First-principles data

With r2SCAN+U, we obtain for FO5RbU2 (P4/mmm) a cell volume (9 atoms) of 160.7 Å³.
Calculations on wurtzite SZn with PET-MAD-S 1.6 (machine-learned potential) yield a unit cell volume of 78.43 Å³ and a number of atoms in the cell of 4.
Calculations on Ta8Ru3Cu (P4/mmm) with r2SCAN+SOC yield a unit cell volume of 196.3 Å³ and a number of atoms in the cell of 12.
Calculations on La2SiO4Se (P2/c) with PBE yield a unit cell volume (Z = 2) of 274.2 Å³.
Calculations on TaNbAs2 (Pm) with PET-OMAD-S (machine-learned potential) yield a volume of the unit cell (12 atoms) of 235.2 Å³ and a volume per atom of 19.60 Å³.
With HSE06+D3(BJ), we obtain for As2OSe2 (C2/m) a unit-cell volume of 390.4 Å³ and a number of formula units Z of 4.
Calculations on Cs2Ho2PuS6 (C2/m) with r2SCAN+rVV10 yield a volume of the unit cell of 673.4 Å³, a number of formula units Z of 2 and a volume per atom of 30.61 Å³.
Calculations on B2 InPd with HSE06 yield a unit-cell volume (2 atoms) of 34.99 Å³.
Calculations on MoTi4 (R-3m) with HSE06 yield a unit cell volume (hexagonal axes, Z = 3) of 248.7 Å³ and a volume per atom of 16.58 Å³.
With PBE, we obtain for AgAl3 (P2/c) a unit-cell volume (Z = 2) of 134.9 Å³.
Calculations on MoSe4W (P-6m2) with PET-OMat-S+D3(BJ) (machine-learned potential) yield a unit cell volume of 119.3 Å³ and a number of formula units Z of 1.
Calculations on FO2V (P212121) with r2SCAN+rVV10 yield a unit-cell volume of 186.4 Å³ and a number of atoms in the cell of 16.
Calculations on HfYZr2 (Pmm2) with PBE yield a conventional cell volume (Z = 1) of 99.85 Å³.
With r2SCAN, we obtain for Co3Hf2Si4 (P-3m1) a unit cell volume of 134.1 Å³, a number of atoms in the cell of 9 and a volume per atom of 14.90 Å³.
With r2SCAN+U, we obtain for AgKMnO3 (P21/m) a cell volume of 187.8 Å³ and a number of formula units Z of 2.
Calculations on SnSi3O8 (C2) with rigid-ion Morse (force field) yield a cell volume (24 atoms) of 354.4 Å³.